DFT results

crystal  space group  method  result
rhombohedral Ti8Ga2Sb3N4  R3  DFT-PBEsol  cell volume V (hexagonal axes, 102 atoms) 1577 Å³
Mn2NiAu2  I4/mmm  DFT-r2SCAN  unit cell volume (Z = 2) 151.2 Å³; volume per atom 15.12 Å³
trigonal Hg4Se3Te  P3m1  Stillinger-Weber (force field)  unit cell volume 235.7 Å³; number of formula units Z 1
zircon-type YVO4  -  r2SCAN+D3  volume of the conventional unit cell (Z = 4) 316.8 Å³
TlGaSeTe  P4/mbm  DFT-PBE  volume of the conventional unit cell (Z = 4) 481.7 Å³; volume per atom 30.11 Å³
delta-TiH2  Fm-3m  DFT-r2SCAN  cell volume (Z = 4) 85.73 Å³
tetragonal PtCu2Ga  P4/mmm  MACE-MPA-0 (machine-learned potential)  conventional cell volume (Z = 1) 54.09 Å³; volume per atom 13.52 Å³
orthorhombic IrPt  Pmma  r2SCAN-L  unit-cell volume (4 atoms) 60.80 Å³; volume per atom 15.20 Å³